First-principles data

* Br₃CrCs (space group C2/c): r²SCAN+U+rVV10 Bader volume averaged over Cs sites 38.0 Å^3, Bader volume averaged over Cr sites 12.2 Å^3, Bader volume averaged over Br sites 35.8 Å^3
* InY₄Zn (space group P4/mmm): DFT-r2SCAN elastic shear modulus 34.6 GPa, elastic modulus 85.2 GPa, Poisson's ratio ν 0.23, ρ 5.33 g/cc, K 52.6 GPa, universal elastic anisotropy (AU) 0.82
* Al₅CoPd₄ (space group P4/mmm), (1 0 1) face, 5.8 Å thick film: HSE12s (remark: doubtful) work function Φ 4.30 eV
* Co₂InNb₂Sb (space group I4̄2d), conduction-band electrons: r²SCAN + SOC (remark: The undoped crystal's own electrons and holes change the coefficient by 10 μV/K or more up to 10¹⁸ per cm³ at 600 K and up to 10¹⁹ at 900 K, and the second set's often at heavier doping and lower temperature too. Those values hang on the gap, and on giving electrons and holes the same relaxation time. HSE06 gives these bands a gap of 0.89 eV) thermopower at 900 K for a doping level of 1e+18 cm⁻³ -7 μV/K, thermopower at 900 K for a doping level of 1e+19 cm⁻³ -497 μV/K, thermopower at 900 K for a doping level of 1e+20 cm⁻³ -389 μV/K, thermopower at 900 K for a doping level of 1e+21 cm⁻³ -203 μV/K
* CaIn₂Rh₂ (space group P4/mbm), (2 0 1) face, Rh termination above In: DFT-r2SCAN change in distance of the outermost Rh atoms from the slab midplane on relaxation -0.38 Å
* AlO₃Y (space group Pnma): G0W0 with spin-orbit coupling calculated energy band gap 8.35 eV
* AgIn₂SbTe₂ (space group Cmc2₁): r²SCAN+rVV10 EFG Vzz (Ag) -4.60 ×10²¹ V/m², ηQ(Ag) 0.78, EFG Vzz (In) -12.4 ×10²¹ V/m², ηQ(In) 0.14, size of the In NMR quadrupolar coupling CQ 232 MHz, frequency of the uppermost In NQR line 38.6 MHz
* ErKS₂ (space group R3̄m): r²SCAN+rVV10 compression modulus 52 GPa
* AuSn₄Te₅ (space group I4/mmm): r²SCAN+rVV10 ρλ product along the least favorable axis 34.5 ×10⁻¹⁶ Ω m²
* Na2AgRuF8 (space group Cmmm): DFT-r2SCAN c-axis electron effective mass 0.51 m_e, effective electron mass in the a direction 32 m_e
* CrGaRh₆ (space group P4/mmm): DFT-r2SCAN occupation n_4p per Ga atom 2.1, band center ε_4p − EF of occupied Ga states -3.98 eV
* FrTl3Br8 (space group P-3m1): r²SCAN+rVV10 atomic volume 49.2 A^3/atom
* Zn₂SnO₄ (001) [spinel (100)]/ZnSnAs₂ (101): r²SCAN+rVV10 work of separation 0.964 J m⁻², minimum interfacial distance 1.85 Å
* C3H5N5 (space group P21/c), at 2 GPa: PET-OMat-S+D3(BJ) (machine-learned potential) min. optical phonon freq. at Γ (imag. as negative) 60.49 cm^-1
* Ti (0001)/HfGeO₄ (001): r²SCAN+rVV10 (remark: this method failed a lab check: work of separation) work of separation 4.19 J m⁻²
* Bi₂MnO₉Pb₃ (space group P3̄m1): PBEsol+DMFT maximum long-time d-shell magnetic moment in the paramagnetic phase 3.204 μB, maximum equal-time d-shell moment 3.399 μB